First-principles data

crystal & symmetry & case & functional & remark & result \\
\hline
monoclinic intermetallic Ti$_{2}$Ni$_{4}$Zn$_{3}$ & C2/m, monoclinic & - & DFT-r2SCAN & - & interband contribution to ε$_{2}$ at 0.5 eV 54; interband contribution to ε$_{2}$ at 0.75 eV 43; interband contribution to ε$_{2}$ at 1 eV 42; interband contribution to ε$_{2}$ at 1.25 eV 33; interband contribution to ε$_{2}$ at 1.5 eV 29; interband contribution to ε$_{2}$ at 2 eV 25 \\
tetragonal indium aluminum antimonide (InAlSb$_{2}$) & P$\bar{4}$m2, tetragonal & - & HSE06 + spin-orbit coupling & - & ratio of a-axis electrical conductivity to relaxation time at 600 K without doping 0.00014 ×10¹⁸ per Ω m s; ratio of a-axis electrical conductivity to relaxation time at 900 K without doping 0.0089 ×10¹⁸ per Ω m s; relaxation-time-normalized electrical conductivity of the undoped crystal parallel to the c axis at 600 K 0.00012 ×10¹⁸ per Ω m s; relaxation-time-normalized electrical conductivity of the undoped crystal parallel to the c axis at 900 K 0.0077 ×10¹⁸ per Ω m s \\
orthorhombic rubidium vanadium selenide (RbVSe$_{2}$) & Fddd, orthorhombic & - & DFT-HSE06 & - & computed smallest valence-to-conduction band separation at the same k-point 1.87 eV \\
monoclinic strontium calcium vanadium oxide (SrCaVO$_{3}$) & P2/m, monoclinic & 1 + 1 superlattice & DFT-r2SCAN & not the ground state & total magnetic moment per atom 0.50 μB per atom \\
monoclinic Ba$_{2}$Cu(PO$_{4}$)$_{2}$ & C2/m, monoclinic & - & r2SCAN and HSE06 & - & position of the strongest infrared absorption band 931 cm^-1; absolute infrared intensity of the most intense band 2228 km/mol; summed IR intensity ΣI_IR 7521 km/mol; wavenumber of the highest-lying longitudinal polar phonon 1155 cm^-1 \\
triclinic calcium bismuth fluoride (CaBi$_{2}$F$_{12}$) & P$\bar{1}$, triclinic & - & r2SCAN+rVV10 & - & in-plane electron mass 1.2 m_e; n-type DOS effective mass 1.2 m_e; electron effective density of states (Nc) at 300 K 3.1e+19 cm^-3; ΔE to next CB 0.53 eV; m$_{h}$* 34 m_e; hole effective mass parallel to the layers 28 m_e \\
triclinic BaLaNb$_{2}$O$_{3}$N$_{3}$ & P1, triclinic & - & DFT-HSE06 & - & total magnetic moment per atom 0.00 μB per atom \\
monoclinic hafnium titanium oxide (HfTiO) & P2/c, monoclinic & 2 + 2 superlattice & DFT-r2SCAN & - & mean density of states in a window of roughly ±0.4 eV centred on E$_{F}$ 0.311 states/eV per atom \\